First-principles data

| Crystal | Space group | Theory | Result |
|---|---|---|---|
| Al₂GaLa₂Ge | P-6m2 | r2SCAN meta-GGA | nearest-neighbour Al–Ge distance 2.49 angstrom; nearest-neighbour Ga–Al distance 2.49 angstrom; nearest-neighbour La–Al distance 3.35 angstrom |
| Ca2Nb2O7 | P-1 | r2SCAN meta-GGA | nearest-neighbour Nb–O distance 1.82 angstrom; nearest-neighbour Ca–O distance 2.32 angstrom |
| GaIrFeHf | F-43m | r2SCAN meta-GGA | nearest-neighbour Fe–Ga distance 2.67 angstrom; nearest-neighbour Hf–Fe distance 2.67 angstrom; nearest-neighbour Hf–Ir distance 2.67 angstrom |
| NbFeO₃F | P2₁/m | r2SCAN+U | nearest-neighbour Nb–O distance 1.78 angstrom; nearest-neighbour Fe–O distance 1.95 angstrom; nearest-neighbour Nb–F distance 2.13 angstrom |
| C₁₃H₁₆N₂O₅ | P-1 | r2SCAN+rVV10 | nearest-neighbour H–N distance 1.01 angstrom; nearest-neighbour C–H distance 1.08 angstrom; nearest-neighbour C–O distance 1.22 angstrom; nearest-neighbour O–N distance 1.22 angstrom; shortest C–C bond length 1.38 angstrom |
| Mg₂Be₃(PO₄)₃(OH)·6H₂O | P6₃ | r2SCAN meta-GGA | nearest-neighbour H–O distance 0.97 angstrom; nearest-neighbour P–O distance 1.53 angstrom; nearest-neighbour Be–O distance 1.59 angstrom; nearest-neighbour Mg–O distance 2.07 angstrom |
| PuGd₆O₁₂ | R-3 | r2SCAN+U | nearest-neighbour Pu–O distance 2.08 angstrom; nearest-neighbour Gd–O distance 2.25 angstrom |
| ScSb₂ | Pnma | r2SCAN meta-GGA | shortest Sb–Sb bond length 2.99 angstrom; nearest-neighbour Sc–Sb distance 3.03 angstrom |
| MoFe3Pt4 | Pmma | r2SCAN meta-GGA | nearest-neighbour Fe–Pt distance 2.67 angstrom; shortest Pt–Pt bond length 2.69 angstrom; nearest-neighbour Mo–Pt distance 2.71 angstrom |
| KC3O4N5 | P21/c | r2SCAN meta-GGA | nearest-neighbour O–N distance 1.22 angstrom; shortest N–N bond length 1.27 angstrom; nearest-neighbour C–N distance 1.34 angstrom; shortest C–C bond length 1.40 angstrom; nearest-neighbour K–O distance 2.71 angstrom |
| ZnNbTi₆ | P4/mmm | r2SCAN meta-GGA | nearest-neighbour Ti–Nb distance 2.86 angstrom; shortest Ti–Ti bond length 2.86 angstrom; nearest-neighbour Ti–Zn distance 2.86 angstrom |
| Sr4LaIn5 | P4/mmm | r2SCAN meta-GGA | nearest-neighbour La–In distance 3.43 angstrom; nearest-neighbour Sr–In distance 3.51 angstrom |
| GaRu₃W₂ | P4/mmm | r2SCAN meta-GGA | nearest-neighbour Ru–Ga distance 2.60 angstrom; nearest-neighbour W–Ru distance 2.67 angstrom |
| MgCd4O5 | I-4 | r2SCAN meta-GGA | nearest-neighbour Mg–O distance 1.97 angstrom; nearest-neighbour Cd–O distance 2.19 angstrom |
| ZnMn₄Hf₅ | P4/mmm | r2SCAN meta-GGA | nearest-neighbour Hf–Mn distance 2.70 angstrom; nearest-neighbour Hf–Zn distance 2.86 angstrom |
| Pb₂KRbSb₂ | P3m1 | r2SCAN+rVV10 | nearest-neighbour Pb–Sb distance 3.00 angstrom; nearest-neighbour K–Sb distance 3.47 angstrom; nearest-neighbour Rb–Sb distance 3.59 angstrom |